When a substitutional nitrogen impurity at the tellurium site (N_Te) in AlCd2AgTe4 (I-42m) is calculated with DD-RSH-CAM, the (0/-1) defect level above the top of the valence band is 0.06 eV and the (0/-1) defect level below the bottom of the conduction band is 2.17 eV.
We ran r²SCAN with HSE06 band edges on an indium antisite on the yttrium site (In_Y) in InYF6 (Fm-3m) and found that its (0/-1) defect level above the top of the valence band is 7.71 eV and its (0/-1) defect level below the bottom of the conduction band is 0.58 eV.
When C on P's site in Cs2RbInP2 (Ibam) is calculated with DD-RSH-CAM, the (+3/+2) defect level above the top of the valence band is 0.01 eV, the (+3/+2) defect level below the bottom of the conduction band is 1.90 eV, the (+2/+1) defect level above the top of the valence band is 0.63 eV, the (+2/+1) defect level below the bottom of the conduction band is 1.29 eV, the (+1/0) defect level above the top of the valence band is 1.04 eV and the (+1/0) defect level below the bottom of the conduction band is 0.88 eV.
When a calcium antisite on the barium site (Ca_Ba) in WCaBa2O6 (I4/m) is calculated with HSE06 hybrid DFT, the (+2/0) defect level above the top of the valence band is 0.84 eV and the (+2/0) defect level below the bottom of the conduction band is 3.49 eV.
We ran DD-RSH-CAM on a missing sulfur atom (V_S) in GaZnAsS (R3m) (remark: further charges may be stable) and found that its (+2/0) defect level above the top of the valence band is 0.58 eV, its (+2/0) defect level below the bottom of the conduction band is 1.61 eV, its (0/-2) defect level above the top of the valence band is 1.85 eV and its (0/-2) defect level below the bottom of the conduction band is 0.35 eV.
When a substitutional barium impurity at the potassium site (Ba_K) in LaKS2 (R-3m) is calculated with HSE06 hybrid DFT, the (+1/0) defect level above the top of the valence band is 3.42 eV and the (+1/0) defect level below the bottom of the conduction band is 0.07 eV.
When an interstitial copper atom (Cu_i) in SI2O6 (C2/c) is calculated with HSE06 hybrid DFT (remark: further charges may be stable), the (+2/+1) defect level above the top of the valence band is 1.74 eV and the (+2/+1) defect level below the bottom of the conduction band is 1.34 eV.
We ran HSE06 hybrid DFT on a missing indium atom (V_In) in ZnGaInO4 (P2/m) (alloy with ordered site occupancy) and found that its (-2/-3) defect level above the top of the valence band is 1.45 eV and its (-2/-3) defect level below the bottom of the conduction band is 1.53 eV.
We ran HSE06 hybrid DFT on Si on Zr's site next to interstitial F in monoclinic ZrO2 (P21/c) (remark: some electrons of Si_Zr–F_i(-3) may be the host's own; Si_Zr–F_i can rearrange into a lower defect) and found that its (-1/-3) defect level above the top of the valence band is 5.18 eV and its (-1/-3) defect level below the bottom of the conduction band is 0.02 eV.
We ran HSE06 hybrid DFT on interstitial molybdenum (Mo_i) in rocksaline MoMgN2 and found that its (+1/0) defect level above the top of the valence band is 0.67 eV and its (+1/0) defect level below the bottom of the conduction band is 0.57 eV.
When a substitutional manganese impurity at the magnesium site (Mn_Mg) in MgSiP2 (Pna21) is calculated with r²SCAN with HSE06 band edges (remark: further charges may be stable), the (0/-1) defect level above the top of the valence band is 2.44 eV and the (0/-1) defect level below the bottom of the conduction band is 0.10 eV.
We ran HSE06 hybrid DFT on Cl on O's site in BaGeOF4 (Pbcm) and found that its (+1/-1) defect level above the top of the valence band is 4.71 eV and its (+1/-1) defect level below the bottom of the conduction band is 1.57 eV.
We ran r²SCAN with HSE06 band edges on an interstitial copper atom (Cu_i) in wurtzite BP and found that its (+1/0) defect level above the top of the valence band is 1.65 eV and its (+1/0) defect level below the bottom of the conduction band is 0.06 eV.
We ran HSE06 hybrid DFT on a vacancy of Hf next to a vacancy of O in HfSiO4 (I41/amd) (remark: v_Hf–v_O(-4) may not be converged) and found that its (-3/-4) defect level above the top of the valence band is 4.80 eV and its (-3/-4) defect level below the bottom of the conduction band is 2.44 eV.
We ran r²SCAN+rVV10 with HSE06 band edges on a substitutional chlorine impurity at the oxygen site (Cl_O) in PdSeO3 (C2/m) (Wyckoff position 4i (0.11, 0, 0.87)) (remark: further charges may be stable) and found that its (+1/0) defect level above the top of the valence band is 1.19 eV and its (+1/0) defect level below the bottom of the conduction band is 1.00 eV.
We ran HSE06 hybrid DFT on Se vacancy in Cd4BeSe5 (I-4) (site 2c at 0 0.5 0.25) and found that its (+2/0) defect level above the top of the valence band is 1.16 eV and its (+2/0) defect level below the bottom of the conduction band is 0.81 eV.